When Pt2AgCu2 (space group I4mm) is calculated with DFT (PBEsol), the unit-cell volume (10 atoms) is 138.5 Å³.